Simulation summary

| crystal | space group | theory | color coordinate L* | redness (a*) | b* coordinate in CIELAB colour space | chroma in the CIE L*a*b* colour space |
|---|---|---|---|---|---|---|
| Sr₂Cu₂Ga | C2/c, No. 15 | r2SCAN meta-GGA | 84 | -2 | 7 | 7 |
| CaPtGa₂Al | Imm2, No. 44 | r2SCAN meta-GGA | 85 | -3 | 13 | 13 |
| Y₄GaTe₃ | Cmmm, No. 65 | r²SCAN+rVV10 | 61 | 2 | 2 | 3 |
| Sc₃SnB | Pm3̄m, No. 221 | r2SCAN meta-GGA | 74 | 1 | -4 | 4 |
| Y₈CP₃Se₃ | R3̄m, No. 166 | r2SCAN meta-GGA | 54 | -3 | -9 | 9 |
| TaNbZn | Cmme, No. 67 | r2SCAN meta-GGA | 81 | 1 | 6 | 6 |
| rock-salt NdBi | - | r²SCAN+rVV10 | 70 | 0.00 | -1 | 1 |
| BaRh2In | P63/mmc | r2SCAN meta-GGA | 74 | -2 | 1 | 2 |